Computed values

## vanadium monosulfide (VS) [No. 62]
PET-OMat-S (machine-learned potential) results
cell volume: 108.6 Å³
number of atoms in the cell: 8

## ScO2 [P-1]
GGA-PBEsol results
conventional cell volume: 97.05 Å³
number of formula units Z: 3
volume per atom: 10.78 Å³

## Cd$_{2}$SSe [No. 8]
r²SCAN results
cell volume (24 atoms): 651.6 Å³

## V$_{4}$Si$_{2}$C [No. 55]
r²SCAN results
cell volume (Z = 2): 170.9 Å³

## ZrPt$_{4}$Au$_{4}$ [No. 139]
GGA-PBEsol results
unit cell volume (Z = 2): 293.2 Å³

## HfZr8Nb7C16 [P-1]
r²SCAN results
conventional cell volume: 389.1 Å³
number of formula units Z: 1
volume per atom: 12.16 Å³

## YAg2B2C [I4/mmm]
GGA-PBEsol results
unit-cell volume: 160.1 Å³
number of formula units Z: 2

## scandium nitride (ScN) [No. 160]
r²SCAN results
volume of the unit cell (hexagonal axes): 431.5 Å³
number of atoms in the cell: 30

## TiCoC$_{2}$ [No. 129]
GGA-PBEsol results
volume of the conventional unit cell: 72.43 Å³
number of atoms in the cell: 8
volume per atom: 9.053 Å³

## indium niobate (InNbO$_{4}$) [No. 65]
HSE results
unit cell volume (Z = 2): 147.4 Å³

## RhCu3H [P3m1]
DFT-LDA results
volume of the unit cell: 246.2 Å³
number of formula units Z: 5
volume per atom: 9.850 Å³

## ZnIrF6 [R-3]
r²SCAN results
conventional cell volume (hexagonal axes): 298.1 Å³
number of atoms in the cell: 24

## wurtzite GaN [P63mc]
SevenNet-0+D3(BJ) (machine-learned potential) results
unit cell volume (Z = 2): 46.09 Å³
volume per atom: 11.52 Å³

## In3AlTe6 [R3]
DFT-LDA results
cell volume V (hexagonal axes): 901.4 Å³
number of atoms in the cell: 30

## SrMgZnSb$_{2}$ [No. 36]
r²SCAN results
unit cell volume (20 atoms): 549.4 Å³
volume per atom: 27.47 Å³

## AlB2-type HfB2 [P6/mmm]
TM results
cell volume (3 atoms): 29.19 Å³
volume per atom: 9.729 Å³